First-principles data

compound, space group, theory, result
NbMoCr₂C₂, P4mm, DFT-PBEsol, unit-cell volume 66.11 Å³; number of atoms in the cell 6
Ba₃Al₂F₁₂, Pnnm, DFT-r2SCAN, unit cell volume 954.0 Å³; number of formula units Z 4
CdZn₅STe₂Se₃, Cm, DFT-HSE06, cell volume V 608.7 Å³; number of formula units Z 2
TaAlPt₃, Cmcm, DFT (LDA), unit cell volume (Z = 4) 304.4 Å³; volume per atom 15.22 Å³
Mg₂₄Ni₇PdO₃₂, Pm3̄m, r2SCAN+U, cell volume V (Z = 1) 596.5 Å³
Sn₂PbSSeTe, I4mm, DFT-HSE06, cell volume V 349.0 Å³; number of formula units Z 2
layered perovskite KLaTiO₄, -, r2SCAN+rVV10, volume of the unit cell 196.1 Å³; number of formula units Z 2
columbite-type nickel niobate, -, r2SCAN+U, unit cell volume 403.2 Å³; number of atoms in the cell 36